- NbPt12Al3 (P4/mmm), neutral Al vacancy (site 2 of 2), 32-atom cell, from the pure elements: r²SCAN-L (remark: doubtful: it includes the strain energy of another functional's geometry) E_form 2.93 eV
- CuS (P63mc, No. 186): PBEsol+D3(BJ) computed band-gap energy 0.00 eV
- ordered In0.5Al0.5Se (I-42d, No. 122): TASK harmonic average of the effective mass of holes over crystal directions 0.549 m0
- Mn5B2 (C2/c, No. 15), uniaxial [010] strain of +2%: PBEsol+DMFT largest persistent d-electron local moment in the paramagnet 0.871 μB, largest instantaneous d-shell magnetic moment 2.175 μB, quasiparticle mass renormalisation 1.824